Cs4Ag4Tl4BiSb3 (R3m) was studied in DFT-PBEsol, where its cell volume V (hexagonal axes, 48 atoms) equals 1683 Å³.
AlB5As6 (Amm2) was studied in rev-vdW-DF2, where its unit cell volume (24 atoms) equals 465.6 Å³ and its volume per atom equals 19.40 Å³.
Sr3GeO (Imma) was studied in DFT-r2SCAN, where its cell volume (20 atoms) equals 514.4 Å³ and its volume per atom equals 25.72 Å³.
NbTa7 (P4/mmm) was studied in HISS, where its conventional cell volume (8 atoms) equals 144.6 Å³.